{"compound": "cuprite Cu2O", "method": "LDA", "cell volume (Z = 2) [Å³]": 72.47, "volume per atom [Å³]": 12.08}